{"compound": "Ba₃MgNb₂O₉", "space_group": "P3̄m1, #164", "method": "r2SCAN+D4", "cell volume V [Å³]": 204.5, "number of atoms in the cell": 15}
{"compound": "TiIrGe", "space_group": "P-6m2", "method": "HSE", "cell volume V (3 atoms) [Å³]": 44.39}
{"compound": "HfZrSiO6", "space_group": "P3m1", "method": "r²SCAN", "cell volume V (9 atoms) [Å³]": 88.85}
{"compound": "N₆Ta₂TiW₃", "space_group": "P3m1, #156", "method": "r²SCAN", "cell volume V [Å³]": 123.6, "number of atoms in the cell": 12}
{"compound": "cubic Laves phase Al₂La", "space_group": "Fd3̄m, #227", "method": "r²SCAN", "cell volume V (24 atoms) [Å³]": 538.1}
{"compound": "Pb₃S₃Se₂Sn₂", "space_group": "R3̄m, #166", "method": "TM", "cell volume V (hexagonal axes, Z = 3) [Å³]": 789.4}
{"compound": "C₁₄H₁₂N₂O₁₀Pd", "space_group": "P1̄, #2", "method": "r2SCAN+rVV10", "cell volume V [Å³]": 758.2, "number of formula units Z": 2}
{"compound": "Al₃₁GaSi₁₆Te₁₆", "space_group": "P2, #3", "method": "HSEsol", "cell volume V (64 atoms) [Å³]": 1656, "volume per atom [Å³]": 25.87}
{"compound": "CaLa₂Li₃", "space_group": "P4/mmm, #123", "method": "SevenNet-0 (machine-learned potential)", "cell volume V [Å³]": 174.1, "number of formula units Z": 1}
{"compound": "Li2BaSnO4", "space_group": "I-42m", "method": "GGA-PBEsol", "cell volume V (16 atoms) [Å³]": 220.7}
{"compound": "AuCd₂S₄Tl", "space_group": "I4/m, #87", "method": "r2SCANh", "cell volume V [Å³]": 380.0, "number of formula units Z": 2}
{"compound": "Bi₂O₂Se", "space_group": "I4/mmm, #139", "method": "SCAN", "cell volume V (10 atoms) [Å³]": 185.7}